According to phonons at Γ and the response to a field (r2SCAN+rVV10), ordered AgTe0.5S1.5 (Cc, no. 9) has a static permittivity entered in the AMSET transport calculation of 13.8 and an effective polar optical phonon energy of 19 meV.